First-principles data

We ran r²SCAN on PdTeSe (space group P3m1) and found that its unit cell volume (3 atoms) is 67.59 Å³ and its volume per atom is 22.53 Å³.

We ran PBEsol on Na$_8$Ba$_3$SrMg$_4$(PO$_4$)$_8$ (space group P$\bar{3}$) and found that its cell volume V (56 atoms) is 669.8 Å³ and its volume per atom is 11.96 Å³.

We ran PBEsol on Ga$_5$PAs$_4$ (space group I$\bar{4}$m2) and found that its unit cell volume is 442.4 Å³, its number of atoms in the cell is 20 and its volume per atom is 22.12 Å³.

When Mg2GaPN4 (space group Pmn21) is calculated with HSE06, the cell volume is 175.2 Å³ and the number of atoms in the cell is 16.

We ran PET-OMat-S (machine-learned potential) on iron vanadium phosphide (FeV$_3$P$_4$) (space group Pm) and found that its unit cell volume is 103.9 Å³ and its number of formula units Z is 1.

When ZnSiBiSb (space group I212121) is calculated with r2SCAN0, the cell volume (16 atoms) is 453.3 Å³.

We ran SevenNet-l3i5 (machine-learned potential) on AlGa3TeSeS2 (space group P1) and found that its unit cell volume is 430.7 Å³ and its number of formula units Z is 2.

When SnGe2As3 (space group C2/m) is calculated with r2SCAN+rVV10, the cell volume is 606.7 Å³ and the number of formula units Z is 4.

We ran r²SCAN on TaNb$_3$PN$_3$ (space group Cm) and found that its volume of the conventional unit cell is 193.7 Å³ and its number of formula units Z is 2.

We ran PBEsol on Hf$_2$SiC$_3$ (space group Cm) and found that its unit-cell volume (12 atoms) is 142.5 Å³.

When W2PdNi (space group Pmmm) is calculated with PBE, the unit-cell volume is 58.03 Å³ and the number of atoms in the cell is 4.

When intermetallic Ta$_2$NbRe (space group Fm$\bar{3}$m) is calculated with r²SCAN, the unit cell volume is 269.6 Å³ and the number of atoms in the cell is 16.

When half-Heusler HfIrAs (space group F$\bar{4}$3m) is calculated with r²SCAN, the conventional cell volume is 226.0 Å³ and the number of formula units Z is 4.

We ran r²SCAN on nickel platinum silicide (Ni$_3$PtSi$_4$) (space group P2$_1$/m) and found that its cell volume V (16 atoms) is 203.5 Å³.

When Ru3Sn7 (space group Im-3m) is calculated with r²SCAN, the conventional cell volume is 830.0 Å³, the number of atoms in the cell is 40 and the volume per atom is 20.75 Å³.

When intermetallic Ca$_6$MgCu$_{22}$ (space group Fm$\bar{3}$m) is calculated with r²SCAN, the cell volume (Z = 4) is 1839 Å³ and the volume per atom is 15.85 Å³.

We ran HSE06+D3 on NiCl2 (space group P-3m1) and found that its volume of the unit cell is 58.59 Å³ and its number of formula units Z is 1.

We ran r²SCAN on SrCa2Pt (space group Cmcm) and found that its volume of the unit cell (Z = 4) is 527.8 Å³.

When Zn$_3$P$_2$S$_8$ (space group P$\bar{4}$n2) is calculated with revPBE+D3, the volume of the conventional unit cell (26 atoms) is 525.2 Å³.

When calcium magnesium telluride (Ca$_4$MgTe$_5$) (space group Immm) is calculated with PET-OMat-S (machine-learned potential), the unit cell volume (20 atoms) is 631.4 Å³ and the volume per atom is 31.57 Å³.

When copper rhodium selenide (CuRh$_2$Se$_4$) (space group Fd$\bar{3}$m) is calculated with r²SCAN, the volume of the unit cell (56 atoms) is 1093 Å³.

We ran PBE on Ti3Mn12Sn (space group Cm) and found that its volume of the conventional unit cell (32 atoms) is 400.3 Å³.

We ran PET-OMAD-S (machine-learned potential) on MoNi2 (space group P6/mmm) and found that its volume of the unit cell (Z = 1) is 35.78 Å³.

We ran mBEEF on calcium ruthenium iridium oxide (Ca$_2$RuIrO$_6$) (space group C2/m) and found that its conventional cell volume is 228.3 Å³ and its number of atoms in the cell is 20.

We ran PET-OMat-S+D3(BJ) (machine-learned potential) on SrCaMgAsP (space group Cmc2$_1$) and found that its unit cell volume is 492.6 Å³ and its number of atoms in the cell is 20.

We ran BLYP on W6RuPt (space group P4/mmm) and found that its conventional cell volume (8 atoms) is 130.9 Å³.

We ran PET-OMat-S (machine-learned potential) on eta2-AlCu (space group C2/m) and found that its cell volume is 279.4 Å³, its number of formula units Z is 10 and its volume per atom is 13.97 Å³.

When In (space group I4/mmm) is calculated with PBEsol, the unit-cell volume (2 atoms) is 51.11 Å³.

We ran r²SCAN on Gd$_4$TiO$_4$Se$_4$ (space group C2/m) and found that its unit cell volume (26 atoms) is 512.2 Å³.

When lanthanum iridium chloride (LaIrCl) (space group P$\bar{3}$m1) is calculated with r2SCAN+rVV10, the unit cell volume (6 atoms) is 160.5 Å³.

We ran r²SCAN on strontium tin sulfide (Sr$_2$SnS$_3$) (space group C2/c) and found that its volume of the conventional unit cell (Z = 4) is 649.2 Å³.

When HfZrCo4 (space group F-43m) is calculated with HSE06, the volume of the conventional unit cell is 315.2 Å³ and the number of formula units Z is 4.